First-principles data

CrVO₃ (R3c) / HSE06 / maximum magnetic moment on an individual atom: 2.41 μ_B / Js: 0.00 T / energy by which FM order is favored over the best competing order: -37 meV per magnetic atom
cesium hexachlorotungstate(V) (C2/c) / r²SCAN (remark: the magnetic order is undecided) / maximum magnetic moment on an individual atom: 0.58 μ_B / Js: 0.00 T / energy by which FM order is favored over the best competing order: 0.0 meV per magnetic atom
Nd₂TiVO₆ (C2/c) / r²SCAN (remark: 4f moments left out) / maximum magnetic moment on an individual atom: 1.85 μ_B / Js: 0.00 T / energy by which FM order is favored over the best competing order: -55 meV per magnetic atom
BaLa5Ga3 (Pnma) / r²SCAN / maximum magnetic moment on an individual atom: 0.25 μ_B / Js: 0.08 T / magnitude of the spin polarisation P at the Fermi energy: 79 % / energy by which FM order is favored over the best competing order: 9 meV per magnetic atom